{"formula": "trigonal Ta15Zn32AsO72", "sg": "P3, no. 143", "xc": "r2SCAN", "magnetic moment [μB per formula unit]": 0.00}
{"formula": "tetragonal zirconium vanadium nickel germanide (Zr2VNiGe2)", "sg": "P-4m2, no. 115", "xc": "HSE06", "remark": "another spin order may be lower", "magnetic moment [μB per formula unit]": 2.26}
{"formula": "VCuAu2", "sg": "P4/mmm", "xc": "r2SCAN", "magnetic moment [μB per formula unit]": 0.00}
{"formula": "monoclinic barium antimonide (Ba5Sb)", "sg": "C2/m, no. 12", "xc": "r2SCAN", "magnetic moment [μB per formula unit]": 0.31}